tetragonal Zr$_2$NiRhCu$_2$In$_2$ [P$\bar{4}$m2] by r2SCAN meta-GGA => number of electrons in occupied 4d states per Zr atom 3.2, occupied Zr 4d band centre relative to E$_F$ -2.41 eV, number of electrons in occupied 3d states per Ni atom 8.9, occupied Ni 3d band centre relative to E$_F$ -1.74 eV, number of electrons in occupied 4d states per Rh atom 8.4, occupied Rh 4d band centre relative to E$_F$ -2.52 eV
Bi2SnS4 [R-3m] by r²SCAN shifted to the HSE06 gap with spin–orbit coupling => refractive index perpendicular to the c axis at 589 nm 4.53, c-axis refractive index at 589 nm 4.63